DFT results

- Sc3Fe7B2 in R-3m: r2SCAN site moments (B) -0.18 μB
- TiAg3 in P4/nmm: r2SCAN net magnetic moment 0.0 μB/atom
- Cu2MgSiTe4 in I-42m: HSE06 + spin-orbit coupling undoped conductivity over relaxation time (900 K) 0.0013 ×10¹⁸ per Ω m s
- La2PtAl in R3m, (11-20) surface, 9.1 Å film: r2SCAN work function 3.3 eV